DFT results

Cu3NbTe3Se (space group #160) by r2SCAN and r2SCAN+rVV10 -> largest Pockels coefficient 1.66 pm/V, largest n3r 45.1 pm/V, largest n3r over the permittivity along the field 4.82 pm/V
Y2GeMoO8 (space group #82) by r2SCAN -> largest Pockels coefficient 3.37 pm/V, largest n3r 30.2 pm/V, largest n3r over the permittivity along the field 1.88 pm/V